{"compound": "ReNb", "space_group": "Cmmm", "system": "dilute Co solute", "method": "r2SCAN meta-GGA", "heat of solution of Co [eV]": 0.66, "heat of solution of Co at saturation [eV]": 0.66, "change of volume by one atom of Co [Å³]": -2.2}